When In2Hf4N3 (R-3m) is calculated with DFT-r2SCAN, the cell volume (hexagonal axes) is 417.7 Å³ and the number of atoms in the cell is 27.
When WAl12 (Im-3) is calculated with PET-OMat-S (machine-learned potential), the cell volume (Z = 2) is 437.9 Å³.